rMS-RPBEl run on Al4Se3SCl4 (P1) finished: hole eff. mass (directional harmonic avg.) = 1.632 m0
r²SCAN+rVV10 run on CoSc6I10 (P-1, no. 2) finished: magnetic moment per atom = 0.06 μB/atom
r²SCAN+rVV10 run on Cs5GeP3 (Pnma, no. 62) finished: electron effective mass along the b axis = 1.1 m0, electron effective mass along a = 1.5 m0, electron effective mass along c = 7.0 m0
HSE06 hybrid DFT run on α-Al2O3 (R-3c), Ca on Al's site next to La on Al's site finished: total magnetization for charge state q = 0 = 1 Bohr magnetons, total magnetization for charge state q = -1 = 0 Bohr magnetons
r2SCAN meta-GGA run on Zn0.143Mg0.857V2O6 (C2/m, no. 12), random mixed crystal finished: cell volume per atom = 11.2 A^3/atom
r2SCAN meta-GGA run on HfSiO4/crystalline TaTiN2 interface, with 2 O/nm² at the interface (remark: a learned potential made the glass; this method failed its lab check) finished: EWF = 4.616 eV
r²SCAN + spin-orbit coupling run on AgCu3In4Te8 (P1, no. 1) finished: r²SCAN energy gap with spin-orbit interaction = 0.30 eV
HSE06 hybrid DFT run on Hg2SIBr (C2/m, no. 12) finished: theoretical band-gap energy = 2.03 eV
SevenNet-0 (machine-learned potential) run on Zr3Pb (Cmcm, no. 63) (remark: doubtful) finished: formation energy = -0.13 eV atom⁻¹
r2SCAN meta-GGA run on Sc5Tl6 (Immm, no. 71) finished: magnetic moment per atom = 0.00 μB/atom
DFT-LDA run on monoclinic AlNbO4 finished: cell volume per atom = 11.4 A^3/atom
DFT (PBEsol) run on Hf2MoN3 (Immm, no. 71) finished: θD^el = 456.4 K
rMS-RPBEl run on MgBeZn2Se4 (I-42m, no. 121) finished: formation energy = -0.81 eV atom⁻¹
r2SCAN meta-GGA run on Y2AlGe6 (C2/m, no. 12) finished: cell volume per atom = 20.2 A^3/atom
r2SCAN meta-GGA run on Ti3Pd7 (C2/m, no. 12) finished: average Bader volume of Ti = 9.8 Å^3, average Bader volume of Pd = 17.1 Å^3
optB88-vdW run on Ca6CuAu2Bi3 (Immm) finished: cell volume per atom = 26.8 A^3/atom